Simulation summary

compound & space group & system & functional & remark & result \\
\hline
Ag$_{8}$Cu$_{4}$Ca & I4/mmm, no. 139 & - & r²SCAN & - & Im ε$_{inter}$ at ħω = 3 eV 5.7; Im ε$_{inter}$ at ħω = 5 eV 3.6 \\
C$_{12}$H$_{12}$CuN$_{8}$ & P$\bar{1}$, no. 2 & - & r2SCAN+rVV10 shifted to the HSE06 gap & - & static index of refraction (electronic only) 1.88; electronic contribution to the dielectric constant 3.53; 589 nm refractive index 1.96; zero-frequency electronic birefringence Δn(0) 0.523; birefringence value (Δn) at λ = 589 nm 0.592; direct absorption onset at α = 1 μm⁻¹ 2.70 eV \\
YbNi2Zn3 & P6/mmm & - & r²SCAN & - & Im ε$_{inter}$ at ħω = 3 eV 12; Im ε$_{inter}$ at ħω = 5 eV 4.0 \\
Al$_{2}$Co$_{2}$Y$_{5}$ & Pbam, no. 55 & - & r²SCAN & - & average QTAIM charge of Y 1.18 e; average QTAIM charge of Co -1.66 e; average QTAIM charge of Al -1.29 e \\
C14 Ni$_{3}$W$_{2}$Si & - & - & r²SCAN & - & formation enthalpy -0.30 eV atom⁻¹ \\
ZnAu$_{7}$Sr$_{2}$ & P$\bar{4}$m2, no. 115 & - & r²SCAN & - & Sr 4d PDOS at E$_{F}$ (states/eV/Sr atom) 0.55; Au 5d PDOS at E$_{F}$ (states/eV/Au atom) 0.12; Zn 3d PDOS at E$_{F}$ (states/eV/Zn atom) 0.008 \\
Al$_{2}$CrTa$_{3}$C$_{2}$ & P3m1, no. 156 & neutral aluminum-on-tantalum antisite defect (site 3 of 3), 32-atom supercell, referenced to the pure elements & GGA-PBEsol & - & formation energy E$_{f}$ 1.63 eV \\
Zr$_{2}$HfN & Cmc2$_{1}$, no. 36 & (010) slab & r²SCAN & - & vacuum work function 3.39 eV \\
GaInAgNaTe$_{4}$ & I$\bar{4}$, no. 82 & - & LMBJ & doubtful & hole effective mass (harmonic mean over directions) 0.463 m₀ \\
MgSc$_{2}$N & P6$_{3}$/mmc, no. 194 & - & LDA & - & ρ$_{calc}$ 3.15 g/cc; energy relative to competing phases 28 meV/atom; density of states at the Fermi level 1.00 per eV per atom \\
V$_{3}$B$_{2}$ & P4/mbm, no. 127 & - & r²SCAN & - & L* 77; a* coordinate in CIELAB color space 2; yellowness (b*) 1; C* (CIELAB color) 2 \\
amorphous Zr53Sr47 oxynitride with 17% N & - & - & r2SCAN+rVV10 & a learned potential made the glass & harmonic specific heat at 100 K 0.201 J g⁻¹ K⁻¹; harmonic specific heat at 150 K 0.291 J g⁻¹ K⁻¹; harmonic specific heat at 200 K 0.356 J g⁻¹ K⁻¹; harmonic specific heat at 250 K 0.401 J g⁻¹ K⁻¹; harmonic specific heat at room temperature 0.433 J g⁻¹ K⁻¹; harmonic specific heat at 400 K 0.472 J g⁻¹ K⁻¹ \\
PbLi$_{2}$GeO$_{4}$ & I$\bar{4}$2m, no. 121 & - & r²SCAN & - & ρ$_{calc}$ 6.14 g/cc; energy relative to competing phases 35 meV/atom; cohesive energy (E$_{coh}$) 4.53 eV atom⁻¹ \\
ZrTaGaC & P-3m1 & P-3m1 order with 17% unlike pairs & r²SCAN & - & volume per atom 15.5 A^3/atom \\
HgCd$_{2}$SSe$_{2}$ & P3m1, no. 156 & - & HSE06 & - & volume per atom 28.0 A^3/atom \\
Al$_{8}$NbZr$_{3}$ & R3m, no. 160 & - & r²SCAN & - & Im ε$_{inter}$ at ħω = 3 eV 19; Im ε$_{inter}$ at ħω = 5 eV 12 \\
PtSSe & Cm, no. 8 & two-dimensional structure, 2 layers thick & HSE06+D3 & doubtful & surface EA 4.63 eV \\
NbMnCoAl & F-43m & - & r2SCAN + SOC & - & r2SCAN E$_{g}$ w/ SOC 0.40 eV \\
HfNpSr$_{2}$O$_{6}$ & C2/m, no. 12 & - & HSE06 & - & theoretical direct gap E$_{g}$^dir 3.77 eV \\
InPt$_{2}$Sc$_{2}$ & Immm, no. 71 & - & r²SCAN & - & L* 72; a* coordinate in CIELAB color space 2; yellowness (b*) 4; C* (CIELAB color) 4 \\
Ni$_{3}$Pt$_{4}$Fe & P4mm, no. 99 & - & vdW-DF2 & - & N(E) within ~0.4 eV of E$_{F}$ 1.196 states/eV per atom; spin polarization near the Fermi level -37.90 %; maximum atom-resolved spin moment 3.016 Bohr magnetons \\
Sr6Cu2AuBi3 & Immm & - & GGA-PBEsol & - & minimum optical phonon frequency ω$_{min}$ at the Γ point (imaginary modes negative) 32.54 cm-1 \\
CaRh3SnSi & P-6m2 & - & r²SCAN & - & Ca 3d PDOS at E$_{F}$ (states/eV/Ca atom) 0.11; Rh 4d PDOS at E$_{F}$ (states/eV/Rh atom) 0.35; Sn 5s PDOS at E$_{F}$ (states/eV/Sn atom) 0.022; Sn 5p PDOS at E$_{F}$ (states/eV/Sn atom) 0.24; Si 3p PDOS at E$_{F}$ (states/eV/Si atom) 0.20 \\
Zn$_{7}$CaO$_{8}$ & P3m1, no. 156 & (11$\bar{2}$0) slab, O-terminated, with Zn$_{4}$O$_{2}$ beneath, from the bulk band edges & r²SCAN & - & surface EA 4.85 eV \\